HSE06 run on orthorhombic Hf2Ti2CN (Cmmm) finished: conventional cell volume = 169.6 Å³, number of atoms in the cell = 12
PBEsol run on tetragonal Mg2TiRh4In (P4/mmm) finished: conventional cell volume = 118.6 Å³, number of formula units Z = 1
EAM (force field) run on tetragonal Fe2CoNiAl4 (P4/mmm) finished: conventional cell volume (Z = 1) = 105.9 Å³, volume per atom = 13.24 Å³
r2SCAN+rVV10 run on trigonal ZrWSe2Te2 (P-3m1) finished: conventional cell volume (Z = 1) = 150.9 Å³
HSE06 run on tetragonal CuGa3As2Se2 (P-4m2) finished: conventional cell volume = 180.5 Å³, number of atoms in the cell = 8
HSE12s run on ZrTiCo2Si2 (Imma) finished: conventional cell volume = 332.0 Å³, number of atoms in the cell = 24, volume per atom = 13.83 Å³
HSE06 run on tetragonal Ba2Eu2InGa3Al4 (I4mm) finished: conventional cell volume = 653.6 Å³, number of formula units Z = 2, volume per atom = 27.23 Å³
r2SCAN run on BaZn13 (Fm-3c) finished: conventional cell volume = 1812 Å³, number of atoms in the cell = 112